Simulation summary

At the r²SCAN level, monoclinic V2Ir2GeSi (No. 6) shows a conventional cell volume (24 atoms) of 381.1 Å³.
At the r2SCAN+rVV10 level, Hf2SnSe4Te2 (P3m1) shows a conventional cell volume of 248.6 Å³ and a number of atoms in the cell of 9.
According to PBEsol, tetragonal V2MnRu3 (No. 123) (remark: not the ground state) has a conventional cell volume of 78.91 Å³ and a number of formula units Z of 1.
At the r²SCAN level, ZnHf2N3 (R3m) shows a conventional cell volume (hexagonal axes, Z = 3) of 214.6 Å³.
At the MACE-MPA-0 (machine-learned potential) level, rhombohedral Y2AlGaO6 (No. 146) shows a conventional cell volume (hexagonal axes) of 362.9 Å³, a number of formula units Z of 3 and a volume per atom of 12.10 Å³.
According to HSE06, tetragonal LuVNO (No. 123) has a conventional cell volume of 47.43 Å³, a number of atoms in the cell of 4 and a volume per atom of 11.86 Å³.
According to r²SCAN, orthorhombic LaRh2B (No. 63) has a conventional cell volume of 263.0 Å³ and a number of formula units Z of 4.
According to r2SCAN+rVV10, monoclinic Co2Ni5 (No. 15) has a conventional cell volume of 292.9 Å³ and a number of formula units Z of 4.
According to r2SCAN+rVV10, monoclinic PtH2I6 (No. 15) has a conventional cell volume of 1205 Å³ and a number of atoms in the cell of 36.
According to PBEsol, NaAlO2 (I-42d) has a conventional cell volume of 195.1 Å³ and a number of formula units Z of 4.
According to optB88-vdW, tetragonal LaTaO4 (No. 115) has a conventional cell volume of 76.02 Å³ and a number of formula units Z of 1.
At the PBEsol level, hexagonal ScAlO3 (No. 194) shows a conventional cell volume (Z = 2) of 111.0 Å³.
According to WC, K4Na2SbBi (P-6m2) has a conventional cell volume (8 atoms) of 304.0 Å³.
According to r²SCAN, orthorhombic Al3PSb2 (No. 44) has a conventional cell volume of 313.7 Å³ and a number of atoms in the cell of 12.
At the PBEsol level, monoclinic GaSi2GeC3N (No. 6) shows a conventional cell volume (Z = 1) of 87.25 Å³ and a volume per atom of 10.91 Å³.
At the PBE level, cubic Li4CoF7 (No. 216) shows a conventional cell volume of 585.4 Å³ and a number of atoms in the cell of 48.